Within PET-MAD-S 1.6 (machine-learned potential), TaTiC2 in P4/mmm is found to have a volume of the unit cell (4 atoms) of 42.71 Å³. MgCdHg2Te4 in P4mm was studied in DFT (PBEsol), where its volume of the conventional unit cell (8 atoms) equals 216.2 Å³. BaRh2Sb2 in I4/mmm was studied in r2SCAN+rVV10, where its unit-cell volume equals 245.0 Å³ and its number of formula units Z equals 2. Ti4TaRu in C2/m was studied in DFT (PBEsol), where its unit cell volume equals 189.9 Å³ and its number of formula units Z equals 2. Within BEEF-vdW, K2TaNbO6 in Fm-3m is found to have a unit cell volume (40 atoms) of 526.5 Å³ and a volume per atom of 13.16 Å³. V3Co2PN in P3m1 was studied in r2SCAN meta-GGA, where its unit cell volume (7 atoms) equals 81.69 Å³. Within PBEsol+D3(BJ), Ga2AlAs3 in Imm2 is found to have a volume of the unit cell of 265.8 Å³ and a number of formula units Z of 2. 3R delafossite YCuO2 was studied in DFT (PBE), where its unit-cell volume (hexagonal axes, Z = 3) equals 187.7 Å³. Within HSE06 hybrid DFT, RuPdP in F-43m is found to have a volume of the conventional unit cell of 168.6 Å³ and a number of formula units Z of 4. Within SOGGA, CaCuSi2 in P63/mmc is found to have a cell volume of 141.8 Å³ and a number of atoms in the cell of 8. RhRu6 in C2/m was studied in HSE06 hybrid DFT, where its conventional cell volume equals 186.1 Å³ and its number of formula units Z equals 2. N-niobium pentoxide in C2/m was studied in r2SCAN meta-GGA, where its cell volume (Z = 16) equals 1584 Å³ and its volume per atom equals 14.14 Å³.